CrMn2Ni [P4/mmm] | r2SCAN+SOC | Ni orbital moment for magnetization along the c axis: 0.047 Bohr magnetons | orbital magnetic moment of nickel with spins along the a axis: 0.048 Bohr magnetons